crystal, space group, method, remark, result
AlAs₂Ga₃NP, #8, GFN1-xTB (tight binding), -, unit cell volume (16 atoms) 317.3 Å³
Al₃As₄In, #215, DFT-PBE, -, conventional cell volume 199.2 Å³; number of formula units Z 1; volume per atom 24.89 Å³
O₅Ta₂, #65, r²SCAN+rVV10, -, unit cell volume (14 atoms) 192.1 Å³
CdCsSb, #129, HSEsol, -, volume of the unit cell 212.6 Å³; number of atoms in the cell 6
GaIn₂O₆Sc, #1, DFT-PBEsol, doubtful: it relaxed to a cell whose proportions differ from the given one's by over 8%, conventional cell volume (10 atoms) 124.6 Å³
NiAu4Ag, P4/mmm, MACE-MPA-0 (machine-learned potential), -, volume of the conventional unit cell 101.0 Å³; number of atoms in the cell 6; volume per atom 16.83 Å³
As₂K₄PSbSn₄, #8, SevenNet-l3i5 (machine-learned potential), -, unit cell volume (24 atoms) 804.0 Å³
Ga₃In₂P₄Sb, #8, DFT (r2SCAN), -, volume of the conventional unit cell (20 atoms) 479.7 Å³
wurtzite InP, P63mc, DFT (LDA), -, unit-cell volume 99.12 Å³; number of formula units Z 2; volume per atom 24.78 Å³
Ta11CoSi4, P-1, DFT (r2SCAN), -, cell volume V 523.2 Å³; number of atoms in the cell 32
I₄LiSc, #10, DFT (LDA), -, unit cell volume 189.6 Å³; number of formula units Z 1
Pb₄SeSnTe₄, #12, DFT (r2SCAN), -, volume of the unit cell (20 atoms) 664.4 Å³; volume per atom 33.22 Å³